Simulation summary

- cubic Hf1 Mo1 Tc2 (Fm-3m): r²SCAN cell volume (16 atoms) 255.2 Å³
- monoclinic Al4 Co1 Hf2 (Cm): HSE06 cell volume (Z = 2) 231.8 Å³, volume per atom 16.55 Å³
- tetragonal Co2 Ni1 Sn1 (P4/mmm): SevenNet-0 (machine-learned potential) cell volume 51.94 Å³, number of atoms in the cell 4, volume per atom 12.99 Å³
- tetragonal S10 Sb1 Ta3 (P4mm): PBE cell volume (Z = 1) 542.4 Å³
- CaBeZn2O4 (I-42m): PBE0 cell volume 175.2 Å³, number of atoms in the cell 16, volume per atom 10.95 Å³
- monoclinic Al1 K1 S2 (C2): vdW-DF3-opt2 cell volume (16 atoms) 465.6 Å³
- rhombohedral N1 Pt1 Ti2 (R-3m): HSE06 cell volume (hexagonal axes) 150.2 Å³, number of formula units Z 3
- monoclinic C1 O3 Sr1 (C2/m): HISS+SOC cell volume (Z = 4) 268.3 Å³, volume per atom 13.42 Å³
- ZrAg4As3 (I4/mmm): r²SCAN+rVV10 cell volume (Z = 2) 316.0 Å³, volume per atom 19.75 Å³
- orthorhombic B3 Mn1 V1 (Cmcm): r²SCAN cell volume (Z = 4) 165.4 Å³
- Li2Au3Sn (C2/m): SevenNet-0 (machine-learned potential) cell volume 213.5 Å³, number of formula units Z 2
- orthorhombic Ge2 Si1 (Imma): PBEsol cell volume (12 atoms) 261.2 Å³
- Li2PdBr6 (P-31m): r²SCAN+D3(BJ) cell volume (Z = 1) 227.7 Å³, volume per atom 25.30 Å³
- orthorhombic Ag3 Sb1 (Pmmn): r²SCAN cell volume 155.7 Å³, number of atoms in the cell 8, volume per atom 19.46 Å³
- monoclinic Ag2 Pt1 Zn2 (Cm): PET-OMAD-S (machine-learned potential) cell volume 149.6 Å³, number of atoms in the cell 10
- HfPdGe (F-43m): r²SCAN+rVV10 cell volume (12 atoms) 224.8 Å³
- orthorhombic Nb2 O7 Sr2 (Cmc2_1): r²SCAN cell volume (Z = 4) 610.7 Å³, volume per atom 13.88 Å³
- infinite-layer LaNiO2: HSEsol cell volume (Z = 1) 51.00 Å³, volume per atom 12.75 Å³
- rock salt HfN (Fm-3m): PBE cell volume (Z = 4) 94.18 Å³
- monoclinic Mg8 Ni1 Rh3 (C2/m): r²SCAN+rVV10 cell volume (24 atoms) 400.3 Å³, volume per atom 16.68 Å³
- CaF2-type NiSi2: LAK cell volume 159.1 Å³, number of formula units Z 4
- hexagonal Al1 Pt1 Zr1 (P-62c): r²SCAN cell volume (18 atoms) 319.1 Å³
- trigonal Ga1 In3 S1 Se2 Te1 (P31m): PBE+D3(BJ) cell volume (24 atoms) 701.4 Å³
- tetragonal Ag2 Cu5 (I4/mmm): r²SCAN cell volume (Z = 2) 184.0 Å³